{"compound": "tetragonal Ca4PbS5", "space_group": "I4/m, No. 87", "method": "r2SCAN+rVV10", "unit cell volume [Å³]": 472.2, "number of atoms in the cell": 20}